Simulation summary

tetragonal Ba2 Hf1 Nb1 O6 in P4/mmm was studied in SevenNet-l3i5 (machine-learned potential), where its unit cell volume (10 atoms) equals 146.2 Å³.

Within MACE-MPA-0 (machine-learned potential), Zr$_{3}$W$_{2}$ in I4/mmm is found to have a conventional cell volume (10 atoms) of 199.4 Å³ and a volume per atom of 19.94 Å³.

Within DFT-HSE06, Hf2Mo3Cr in R-3m is found to have a cell volume V (hexagonal axes, Z = 3) of 305.8 Å³.

RhNi3 in Pm-3m was studied in SevenNet-0 (machine-learned potential), where its unit cell volume (4 atoms) equals 47.20 Å³.